Computed values

compound & symmetry & system & method & remark & result \\
\hline
alpha-quartz SiO2 & P3221 & C on O's site next to Ga on Si's site & HSE06 hybrid DFT & C_O–Ga_Si(+3) can rearrange into a lower defect; C_O–Ga_Si(+3) may not be converged; C_O–Ga_Si can rearrange into a lower defect; the host may rearrange around C_O–Ga_Si(+3) & binding energy of the complex ((C_O–Ga_Si)³⁺ from C_O²⁺ + Ga_Si⁺, isolated defects minus complex) 6.16 eV \\
polar orthorhombic HfO2 & Pca21 & substitutional strontium impurity at the hafnium site complexed with a substitutional titanium impurity at the hafnium site (SrHf–TiHf) & PBE0 & - & binding energy of the complex ((Sr_Hf–Ti_Hf)²⁻ from Sr_Hf²⁻ + Ti_Hf⁰, isolated defects minus complex) 0.30 eV; binding energy of the complex ((Sr_Hf–Ti_Hf)³⁻ from Sr_Hf²⁻ + Ti_Hf⁻, isolated defects minus complex) -0.16 eV; binding energy of the complex ((Sr_Hf–Ti_Hf)⁴⁻ from Sr_Hf²⁻ + Ti_Hf²⁻, isolated defects minus complex) -0.65 eV \\